DFT results

| Formula | Space group | Case | Theory | Median mean free path of heat-carrying phonons [nm] | Median group speed of heat-conducting phonon modes [km/s] | Median relaxation time of heat-carrying phonons [ps] |
|---|---|---|---|---|---|---|
| tetragonal AlZn$_2$CuTe$_4$ | I-42m | T/K = 300 | r²SCAN+rVV10 | 220 | 2.0 | 110 |
| YCrSeO6 | P-31c | at 300 K | r²SCAN+U | 37 | 3.5 | 11 |
| cubic BaSnO3 | Pm-3m | at 600 K | r²SCAN | 6.6 | 3.3 | 2.9 |
| tetragonal SnCaBa | P4/nmm | T/K = 600 | r²SCAN | 6.4 | 1.8 | 4.2 |
| Y2NiB4O10 | P21/c | at 600 K | r²SCAN+U | 26 | 4.5 | 6.0 |
| orthorhombic CrAlPt$_2$O$_8$ | Immm | T/K = 600 | r²SCAN | 38 | 3.8 | 10 |
| monoclinic NbLa$_2$RbO$_6$ | C2/m | T/K = 300 | r²SCAN | 35 | 2.6 | 12 |
| antiperovskite Mn$_4$N | Pm-3m | T/K = 300 | r²SCAN | 30 | 2.6 | 16 |